First-principles data

r²SCAN run on Sr2MgIrGa2 (Ibam) finished: E_above_hull = 71 meV per atom, cohesive energy = 3.45 eV atom⁻¹, total DOS at the Fermi energy = 0.55 per eV per atom, Sommerfeld constant without mass enhancement = 7.80 mJ/(mol K²), ρ = 5.85 g/cm^3, formation enthalpy with spin-orbit coupling = -0.428 eV atom⁻¹